- Y5ZrZn6 in Cmmm, orthorhombic: r2SCAN d(log moment)/d(log volume) 1.61, bulk modulus B 70.6 GPa